compound & space group & functional & cohesive energy with SOC [eV atom⁻¹] \\
\hline
rhombohedral MgSc2HfO6 & R3 & DFT (r2SCAN) & 6.89 \\
monoclinic RbTaCl6 & C2/c & r2SCAN+rVV10 & 3.94 \\